First-principles data

P1 Se4 Y1 (P-1)
functional: vdW-DF-cx
conventional cell volume (Z = 2): 313.3 Å³